Computed values

TiTa₂Ru₅Al₂ in P4/mmm, No. 123
functional: SOGGA
cell volume V: 142.6 Å³
number of formula units Z: 1

Sc₂Si₅Sb₃ in P3m1, No. 156
functional: r2SCAN+rVV10
cell volume V: 1879 Å³
number of formula units Z: 8
volume per atom: 23.49 Å³

CdCoOS in P4/nmm, No. 129
functional: HSE06
remark: doubtful
cell volume V (8 atoms): 132.9 Å³
volume per atom: 16.61 Å³

GaSbSe₂Te in R3m, No. 160
functional: PBE+D3(BJ)
unit cell volume (hexagonal axes, 15 atoms): 380.7 Å³

GdPdAl₂ in Cmcm, No. 63
functional: PBE
unit cell volume: 311.4 Å³
number of atoms in the cell: 16
volume per atom: 19.46 Å³

VTi₃C₂N₂ in P4/mmm, No. 123
functional: PBEsol
cell volume V (Z = 1): 74.35 Å³

PbZnSeTe in Cc, No. 9
functional: HSE06
remark: doubtful: this method may have relaxed the cell to another structure than the given one
conventional cell volume (Z = 4): 489.2 Å³

MnCoPt₂Ni₂ in P2/m, No. 10
functional: r2SCAN
volume of the unit cell: 77.52 Å³
number of formula units Z: 1